Calculated properties

| formula | symmetry | functional | result |
|---|---|---|---|
| HoAu3Al7 | R-3c, no. 167 | PBEsol | volume of the conventional unit cell (hexagonal axes, Z = 6) 1161 Å³ |
| MgTaOs2 | P4/mmm | HISS+SOC | volume of the conventional unit cell (4 atoms) 61.04 Å³ |